We ran DFT (r2SCAN) on Mn₄ScN₅ (#71) and found that its unit-cell volume (Z = 2) is 193.0 Å³.

When copper cadmium tin selenide (#5) is calculated with DFT (PBEsol), the cell volume (16 atoms) is 385.4 Å³ and the volume per atom is 24.08 Å³.

When CaInO₂ (#166) is calculated with DFT (r2SCAN), the volume of the unit cell (hexagonal axes) is 171.1 Å³ and the number of formula units Z is 3.

We ran r²SCAN+rVV10 on Tl₂MgSnTe₄ (#121) and found that its unit cell volume (16 atoms) is 521.6 Å³.

We ran DFT (r2SCAN) on CePtH₅ (#44) and found that its conventional cell volume (14 atoms) is 143.9 Å³.

We ran DFT (r2SCAN) on NaNbTe₂ (#194) and found that its unit cell volume (8 atoms) is 203.9 Å³.

When CsKSiF₆ (#149) is calculated with DFT (r2SCAN), the unit cell volume is 180.5 Å³ and the number of atoms in the cell is 9.

We ran r²SCAN+rVV10 on copper metasilicate (#51) and found that its unit cell volume (10 atoms) is 112.1 Å³.